First-principles data

DFT-r2SCAN predicts that LiBaPrO3 in P21/m has an electron mass parallel to the b-axis of 0.41 m_0, an electron m* at 3° relative to the c axis of 0.51 m_0 and an effective mass of electrons at an angle of 3° to the normal of the (100) plane of 3.5 m_0. r²SCAN+rVV10 predicts that C10H14MgN4O8 in P-1 has an electron m* at 6° relative to the c axis of 2.1 m_0, an electron effective mass along a direction 6° from [100] of 3.9 m_0 and an effective electron mass at 2° to the b* axis of 40 m_0. r²SCAN+U gives F6 Fe1 Ti1 in P-1, triclinic an electron m* at 24° relative to the c axis of 19 m_0 and an effective electron mass along a direction 23° from [010] of 38 m_0. DFT-r2SCAN predicts that AcAg(SeO3)2 in R-3 has a conduction-band effective mass parallel to the ab plane of 2.0 m_0 and an electron effective mass me* along the c direction of 8.3 m_0. r²SCAN+U+rVV10 gives Cl6 Cr1 Sr1 Tl2 in P-1, triclinic a me* along [1−10] of 2.1 m_0 and an effective electron mass at 2° to the [110] direction of 2.4 m_0. r²SCAN+U gives Na2MgCrF7 weberite an electron mass parallel to the b-axis of 5.3 m_0, an electron effective mass me* along the c direction of 24 m_0 and a me*[100] of 27 m_0. DFT-r2SCAN predicts that In1 O6 Ru1 Sr2 in P21/c, monoclinic has an electron effective mass along a direction 11° from the reciprocal axis c* of 2.5 m_0, an electron mass parallel to the b-axis of 4.7 m_0 and an electron effective mass along a direction 11° from [100] of 4.8 m_0. r²SCAN+rVV10 predicts that C16H14O2 in P21, monoclinic has an effective electron mass along a* of 4.1 m_0, an electron mass parallel to the b-axis of 13 m_0 and an electron effective mass me* along the c direction of 24 m_0. r²SCAN+rVV10 gives Ba2MgS3 in Pnma an electron mass parallel to the b-axis of 0.38 m_0, a me*[100] of 0.53 m_0 and an electron effective mass me* along the c direction of 0.68 m_0. r²SCAN+rVV10 predicts that Al2 Ca1 Se4 in I422, tetragonal has a conduction-band effective mass parallel to the ab plane of 0.69 m_0 and an electron effective mass me* along the c direction of 0.25 m_0. r²SCAN+rVV10 predicts that Bi1 Cs4 K2 P1 in P-6m2, hexagonal has a conduction-band effective mass parallel to the ab plane of 0.20 m_0 and an electron effective mass me* along the c direction of 0.19 m_0. r²SCAN+rVV10 predicts that Rb3K3PbBr8 in R-3m has a conduction-band effective mass parallel to the ab plane of 0.74 m_0 and an electron effective mass me* along the c direction of 1.8 m_0.